Simulation summary

| crystal | symmetry | theory | result |
|---|---|---|---|
| orthorhombic CsO$_{4}$I | Pnma, orthorhombic | PBEsol | unit-cell volume (Z = 4) 506.0 Å³; volume per atom 21.08 Å³ |
| tetragonal Ni$_{4}$InAl$_{3}$ | P4/mmm, tetragonal | PBEsol | unit cell volume 100.2 Å³; number of formula units Z 1 |
| cubic Sr$_{2}$LuFeO$_{6}$ | Fm-3m, cubic | PBEsol | unit cell volume 501.5 Å³; number of formula units Z 4 |
| orthorhombic NaTe | Cmcm, orthorhombic | r²SCAN+rVV10 | cell volume (16 atoms) 509.1 Å³; volume per atom 31.82 Å³ |
| orthorhombic BiTaO$_{4}$ | Cmmm, orthorhombic | PBEsol | conventional cell volume (Z = 2) 169.2 Å³ |
| Ti2IrSi2 | Immm | TM | unit-cell volume 146.0 Å³; number of formula units Z 2 |
| rhombohedral CsInSiO$_{4}$ | R3, rhombohedral | r²SCANh | unit cell volume (hexagonal axes) 402.4 Å³; number of formula units Z 3 |
| tetragonal BaCaSn$_{2}$O$_{6}$ | P4/mmm, tetragonal | LDA | volume of the conventional unit cell 130.3 Å³; number of atoms in the cell 10; volume per atom 13.03 Å³ |